DFT results

We ran r²SCAN on Cd$_2$OSe (space group Cmc2$_1$, orthorhombic) (absolute temperature 300 K) and found that its cutoff frequency for 50% of the phonon heat transport in 100 nm grains is 46 cm^-1 and its cutoff frequency for 90% of the phonon heat transport in 100 nm grains is 156 cm^-1.
We ran r²SCAN on BaAuGa$_2$ (space group R-3m, rhombohedral) and found that its unscreened Drude plasma energy is 4.59 eV, its lowest principal unscreened plasma frequency is 3.09 eV, its lowest plasmon energy is 11.02 eV, its plasmonic FOM (−Re ε/Im ε) at 633 nm is 0.50 and its absorptance averaged over the solar spectrum in the opaque limit is 45 %.
We ran r²SCAN on SrGa (space group P-1) and found that its elastic modulus c$_{11}$ is 58.1 GPa, its elastic modulus c$_{12}$ is 18.7 GPa, its elastic modulus c$_{13}$ is 14.9 GPa, its elastic modulus c$_{22}$ is 56.1 GPa, its elastic modulus c$_{23}$ is 25.0 GPa and its elastic modulus c$_{33}$ is 68.5 GPa.
When VMnGa (space group P63/mmc) is calculated with r²SCAN, the magnetization is 0.45 T and the DOS spin polarization at E$_F$ is 29 %.
When NaBa3BiO6 (space group R-3c) (at 600 K) is calculated with r²SCAN, the lattice thermal conductivity along the a axis within a single 100 nm grain is 1.4 W m-1 K-1, the κ$_L$ ∥ b (within one 100 nm grain) is 1.4 W m-1 K-1 and the lattice thermal conductivity κ$_L$ of an individual 100 nm crystallite along the c axis is 1.5 W m-1 K-1.
When TiMnPtAl (space group F-43m) (at 300 K) is calculated with r²SCAN, the wavenumber below which vibrational modes carry 50% of the heat current is 75 cm^-1 and the wavenumber below which vibrational modes carry 90% of the heat current is 255 cm^-1.
When EuPaP$_2$ (space group R-3m, rhombohedral) is calculated with r²SCAN, the number of 3p electrons per phosphorus atom in filled states is 3.5 and the E$_F$-referenced center of mass of the occupied P 3p partial DOS is -2.81 eV.
We ran MVS on Pb5MgSe3Te3 (space group P3m1) (-4.5% biaxial strain in the (11-20) plane) and found that its theoretical E$_g$ (direct) is 0.789 eV.
When Cs$_3$AgCd$_2$F$_9$ (space group P-3m1, trigonal) is calculated with HSE, the maximum absolute site-projected moment within Ag spheres is 0.64 μ_B.
When Sr$_3$CaCu$_2$O$_6$ (space group Cm, monoclinic) is calculated with r2SCAN+U, the cell volume per atom is 14 Å^3/atom.
When La$_3$OS$_2$ (space group P-3m1, trigonal) is calculated with r²SCAN, the real part of the dielectric function at 633 nm is -4.6 and the imaginary relative permittivity (2nk) at 633 nm is 2.6.
When Cs$_2$AgNbS$_4$ (space group Fddd, orthorhombic) is calculated with r2SCAN+rVV10, the electron band mass is 3.70 mₑ.
When Cu3ZnNi4O12 (space group Im-3) is calculated with r2SCAN+U, the max. NQR freq. (O) is 2.64 MHz.
When C$_{12}$H$_8$N$_2$O$_6$S (space group Pmn2$_1$, orthorhombic) is calculated with r2SCAN+SOC, the VB spin splitting is 0.00 meV and the SOC-induced conduction-band spin splitting is 0.00 meV.
When TiPdAu (space group I4mm, tetragonal) is calculated with MACE-MPA-0 (machine-learned potential), the lowest optical phonon frequency at Γ (imaginary shown as negative) is 120.7 cm^-1.
When B1 potassium hydride is calculated with HSE, the theoretical minimum direct band gap is 4.50 eV.
When YFeRuB$_2$ (space group I-4m2, tetragonal) is calculated with r²SCAN, the L* value is 74, the a* value is -2, the CIELAB b* is 0.00 and the C* value in CIELAB color space is 2.
When orthorhombic LiC (112) grown on fluorite-type RaF$_2$ (111) is calculated with r2SCAN+rVV10, the interfacial work of separation is 0.730 J m-2, the shortest film–substrate distance is 1.88 Å and the interfacial dipole shift is 0.946 eV.
We ran r²SCAN on Rh$_3$AuZn$_4$ (space group Pmmm, orthorhombic) and found that its bulk elastic modulus is 181 GPa.
We ran r2SCAN+rVV10 on LiTl$_3$Te$_2$Se$_6$ (space group C2/m, monoclinic) and found that its electric field gradient (EFG) V$_{zz}$ at lithium nuclei is -0.027 ×10²¹ V/m², its EFG asymmetry parameter η at the Li site is 0.03, its Li quadrupolar coupling constant C$_Q$ (absolute value) is 0.026 MHz, its max. NQR freq. (Li) is 0.013 MHz, its electric field gradient (EFG) V$_{zz}$ at tellurium nuclei is -3.29 ×10²¹ V/m² and its EFG asymmetry parameter η at the Te site is 0.11.
When AgInSeS (space group I2$_1$2$_1$2$_1$, orthorhombic) is calculated with r2SCAN+rVV10, the occupied Se 4p band centre relative to the VBM is -2.72 eV, the number of 3p electrons per sulfur atom in filled states is 4.8 and the occupied S 3p band centre relative to the VBM is -3.14 eV.
When BaPtGeO$_6$ (space group P312, trigonal) (absolute temperature 300 K) is calculated with r²SCAN, the wavenumber below which vibrational modes carry 50% of the heat current is 56 cm^-1 and the wavenumber below which vibrational modes carry 90% of the heat current is 151 cm^-1.
When a neutral Ca vacancy defect ($\mathrm{Vac_{Ca}}$) in CaRu$_4$Sn$_6$ (space group I-42m, tetragonal) (in the calcium-rich limit) is calculated with r²SCAN, the formation enthalpy is 3.4 eV.
We ran r²SCAN on L12 Ni$_3$In and found that its largest atom-resolved magnetic moment is 0.36 μ_B, its magnetization is 0.21 T, its absolute spin polarisation at the Fermi level is 65 % and its energetic preference for ferromagnetism over the lowest-lying alternative ordering is 25 meV per magnetic atom.
We ran r2SCAN with HSE06 band edges on a Cl-for-O substitution ($\mathrm{Cl_{O}}$) in scheelite-type zirconium silicate (remark: further charges may be stable) and found that its zero-phonon line for hole capture in charge state 0 is 4.96 eV, its reorganization energy for hole capture by the q = 0 defect is 0.76 eV, its mean energy of the phonons coupled to hole capture by a centre of charge 0 is 81 meV, its Huang–Rhys factor (lower bound) for hole capture in the 0 charge state is 9.4, its classical nonradiative hole-trapping barrier (defect charge 0 before capture) is 5.81 eV and its emission maximum assuming radiative hole capture by a center of charge 0 is 4.20 eV.
When Y$_2$FeRu$_3$ (space group R-3m, rhombohedral) is calculated with r2SCAN+SOC, the Fe orbital magnetic moment (spin quantization axis along c) is 0.058 μ_B, the Ru orbital magnetic moment (spin quantization axis along c) is -0.005 μ_B, the Y orbital moment for magnetization along the a axis is -0.001 μ_B and the Fe orbital moment for magnetization along the a axis is 0.058 μ_B.
We ran r²SCAN on LaCoGe$_2$ (space group Cmcm, orthorhombic) and found that its elastic modulus c$_{11}$ is 149 GPa, its elastic modulus c$_{12}$ is 55.1 GPa, its elastic modulus c$_{13}$ is 54.7 GPa, its elastic modulus c$_{22}$ is 156 GPa, its elastic modulus c$_{23}$ is 75.2 GPa and its elastic modulus c$_{33}$ is 170 GPa.
We ran GGA-PBEsol on Ti$_2$RuSi$_2$ (space group P4/mbm, tetragonal) and found that its ΔH$_f$ is -0.8 eV atom⁻¹.
When positive charge carriers (holes) in Ca$_3$InAs$_2$N (space group Immm, orthorhombic) is calculated with r2SCAN+SOC (remark: The undoped crystal's own electrons and holes change the coefficient by 10 μV/K or more up to 10¹⁹ per cm³ at 300 K, up to 10²⁰ at 600 K and up to 10²⁰ at 900 K, and the second set's often at heavier doping and lower temperature too. Those values, of which some even have their sign reversed, hang on the gap, and on giving electrons and holes the same relaxation time. r2SCAN usually makes a gap too narrow. HSE06 gives these bands a gap of 0.02 eV), the maximum PF/τ at 300 K with a Seebeck coefficient of at least 100 μV/K in magnitude is 3.7 ×10¹⁰ W/(m K² s) and the maximum PF/τ at 600 K with a Seebeck coefficient of at least 100 μV/K in magnitude is 20 ×10¹⁰ W/(m K² s).
When Au$_2$Ta$_{21}$C$_7$S$_{28}$ (space group R3, rhombohedral) is calculated with r²SCAN, the ΔH$_f$ is -1.1 eV atom⁻¹.
When Pd$_3$P on top of 4H-SiC (000-1) is calculated with r2SCAN with HSE06 band edges (remark: this method failed its lab check), the n-type SBH is 1.07 eV and the p-type SBH is 2.07 eV.
When Nb$_2$MoFe (space group P4/mmm, tetragonal) is calculated with r²SCAN, the Drude plasma energy ħΩ_p is 5.83 eV, the v$_F$,rms is 5.25 ×10⁵ m/s, the ρλ is 8.43 ×10⁻¹⁶ Ω m², the smallest principal plasma frequency is 5.79 eV, the max. plasma freq. is 5.92 eV and the resistivity scaling figure of merit ρλ for the best axis is 8.41 ×10⁻¹⁶ Ω m².